CuRuO₃ (Im3̄, No. 204) / r2SCAN+U / ε2^inter(0.5 eV) 28 / ε2^inter(0.75 eV) 7.8 / ε2^inter(1 eV) 2.2 / ε2^inter(1.25 eV) 2.8 / ε2^inter(1.5 eV) 4.4 / ε2^inter(2 eV) 5.7
LaScSe2 (R-3m) / r²SCAN / ε2^inter(3 eV) 1.5 / ε2^inter(5 eV) 8.2